Computed values

compound  space group  case  theory  remark  result
monoclinic CaLaFeSnO₆  Pc  -  r²SCAN+U  -  hole mass (at 13° from a) 2.8 m_e; hole mass (along b) 3.0 m_e; hole mass (at 13° from the normal to the ab plane) 3.5 m_e
La4P3O4  Amm2  -  DFT (r2SCAN)  -  bulk modulus 72 GPa
Mg2Pt9Zn  P4/mmm  -  DFT (r2SCAN)  -  mean Bader basin volume (Mg) 4.9 Å³; mean Bader basin volume (Pt) 17.9 Å³; mean Bader basin volume (Zn) 9.7 Å³
monoclinic Mn-Pd-Au compound Mn₂Pd₂Au  C2/m  -  r²SCAN + spin-orbit coupling  -  orbital moments (spins along b, Pd) 0.002 μB; orbital moments (spins along b, Au) 0.003 μB
rhombohedral Sr-Mg-Zn compound Sr₂Mg₁₆Zn  R3m  -  DFT (r2SCAN)  -  volume 25 Å³/atom
tetragonal Sc-Ru-In compound Sc₂RuIn  P4/mmm  at 4.5 GPa  DFT (r2SCAN)  -  lowest optical phonon at the zone centre (negative if imaginary) 119.8 cm⁻¹
orthorhombic tungsten titanium silicide (WTi₃Si₄)  Pmm2  -  PET-OMat-S (machine-learned potential)  without LO-TO splitting  highest zone-center phonon 421 cm-1
tetragonal La-Mn-Al compound LaMn₄Al₈  I4/mmm  -  DFT (r2SCAN)  -  magnetic moment 0.0 μB/atom
trigonal lanthanum hafnium nickel germanide (LaHfNi₂Ge₂)  P3̄m1  on the lattice of LaTiNi2Ge2  DFT-PBEsol  -  density of states within about 0.2 eV of the Fermi level 0.551 states/eV per atom; Drude plasma energy (mean over directions) 3.434 eV; Drude plasma energy (in the basal plane) 3.263 eV; Drude plasma energy (along c) 3.752 eV; resistivity times mean free path, ρλ (mean over directions) 17.04 10⁻¹⁶ Ω m²; resistivity times mean free path, ρλ (in the basal plane) 18.91 10⁻¹⁶ Ω m²
orthorhombic KNa₂BO₃  Pmmn  -  DFT (r2SCAN)  -  mean on site force constant (K) 40 N/m; mean on site force constant (Na) 75 N/m; mean on site force constant (B) 600 N/m; mean on site force constant (O) 276 N/m
triclinic C₂₂H₃₄N₂Ni₂O₂₀  P1̄  -  r²SCAN+rVV10  -  elastic constant (C24) 3.6 GPa; elastic constant (C25) 3.4 GPa; elastic constant (C26) 5.0 GPa; elastic constant (C34) -12.4 GPa; elastic constant (C35) 14.1 GPa; elastic constant (C36) -2.6 GPa
trigonal americium silver zinc phosphide (AmAgZnP₂)  P3m1  -  DFT (r2SCAN)  -  formation energy -0.7 eV/atom
cubic MgPo  F4̄3m  -  r²SCAN+SOC  -  volume 37 Å³/atom
monoclinic SrAg₂SnSe₂S₂  C2  -  r²SCAN+rVV10  -  nearest neighbours (Sn–S) 2.41 Å; nearest neighbours (Ag–S) 2.48 Å; nearest neighbours (Sn–Se) 2.53 Å; nearest neighbours (Sr–Se) 3.24 Å
rhombohedral magnesium scandium hafnium oxide (MgSc₂HfO₆)  R3  -  DFT-PBEsol  -  mean electronic relative permittivity 4.429; long-wavelength refractive index (mean over directions) 2.105; birefringence (extraordinary less ordinary index) -0.070
orthorhombic CrAsTe  Pca2₁  at 600 K  DFT (r2SCAN)  -  frequency below which heat is carried (50%) 60 cm-1; frequency below which heat is carried (90%) 89 cm-1
hexagonal barium cadmium germanide (Ba₂Cd₆Ge₃)  P6̄2m  -  DFT (r2SCAN)  -  volume 26 Å³/atom
trigonal Ba-Ca-Cu-Ga compound BaCaCu₂Ga₂  P3̄m1  -  DFT (r2SCAN)  -  states at the Fermi level per eV per atom of its element (Ba 5d) 0.59; states at the Fermi level per eV per atom of its element (Ca 3d) 0.46; states at the Fermi level per eV per atom of its element (Cu 3d) 0.12; states at the Fermi level per eV per atom of its element (Ga 4s) 0.031; states at the Fermi level per eV per atom of its element (Ga 4p) 1.14
orthorhombic Ba-Cu-Al compound BaCu₂Al₅  Immm  -  DFT (r2SCAN)  -  mean interband ε2 from 800 to 2500 nm 21
rhombohedral Ti-W compound Ti₂W₃  R3̄m  -  EAM (force field)  without LO-TO splitting  highest zone-center phonon 295 cm-1
Cs2Au2Se3  C2/c  -  r²SCAN+rVV10 shifted to the HSE06 gap  -  refractive index at long wavelengths 2.39; electronic permittivity 5.73; refractive index at 589 nm 2.68; birefringence at long wavelengths 0.225; birefringence at 589 nm 0.396; onset of direct absorption at 1 per μm 2.40 eV
orthorhombic Fe-Ir compound Fe₃Ir  Immm  -  DFT (r2SCAN)  -  wavelength (dip in reflectance) 390 nm; reflectance (dip in reflectance) 50 %
monoclinic thallium lead cobalt chloride (TlPbCoCl₅)  C2/c  -  r²SCAN+U+rVV10  -  sizes of spin moments (with spin-orbit coupling, Co) 2.59 μB
maricite-type AgMgVO₄  -  -  GW (G0W0@r²SCAN)  -  calculated least direct gap 4.20 eV; quasiparticle weight at valence top 0.74; quasiparticle weight at conduction bottom 0.76; calculated band gap with spin-orbit coupling 4.02 eV; calculated least direct gap with spin-orbit coupling 4.17 eV